- CrNiTe2 [P-3m1]: PBE cell volume V (4 atoms) 82.92 Å³
- triclinic Li5Fe3O2F10 [P1]: r²SCAN+U unit-cell volume 204.4 Å³, number of formula units Z 1, volume per atom 10.22 Å³
- triclinic Ba7Ir2O14 [P1]: r2SCAN volume of the unit cell (23 atoms) 431.7 Å³
- tetragonal CaPd2Al2 [P4/nmm]: PBEsol volume of the conventional unit cell (Z = 2) 185.6 Å³
- monoclinic La2CoMnO6 [P21/m]: r2SCAN cell volume 231.4 Å³, number of atoms in the cell 20
- monoclinic Cd2ZnSe3 [Cm]: Hartree-Fock conventional cell volume (12 atoms) 350.7 Å³
- perite (PbBiO2Cl): r²SCAN+rVV10 unit cell volume (20 atoms) 385.1 Å³, volume per atom 19.26 Å³
- CuV3O9 [C2/c]: r2SCAN volume of the unit cell (Z = 4) 759.7 Å³, volume per atom 14.61 Å³
- hexagonal Co4In3Al7 [P63/mmc]: PBE volume of the conventional unit cell 427.6 Å³, number of atoms in the cell 28
- tetragonal Rb2NiBr5 [I4mm]: r²SCAN+U+rVV10 unit cell volume 528.2 Å³, number of atoms in the cell 16
- cubic MnCoCuAl [F-43m]: PBEsol unit cell volume (Z = 4) 189.0 Å³
- rhombohedral TiMo2Si2C5 [R3m]: vdW-DF2 volume of the unit cell (hexagonal axes) 381.8 Å³, number of formula units Z 3
- tetragonal Tl4GeTe3 [I4/mcm]: r²SCAN+rVV10 cell volume V (Z = 4) 972.8 Å³
- orthorhombic InAlSbAs [Pmm2]: PET-OMat-S (machine-learned potential) volume of the conventional unit cell 118.7 Å³, number of atoms in the cell 4, volume per atom 29.67 Å³
- rhombohedral Sr2LaTaSe6 [R-3]: PET-OMat-S (machine-learned potential) unit cell volume (hexagonal axes, 30 atoms) 914.5 Å³, volume per atom 30.48 Å³
- hexagonal CoNiPt2 [P-6m2]: HSE06 unit cell volume (Z = 2) 112.0 Å³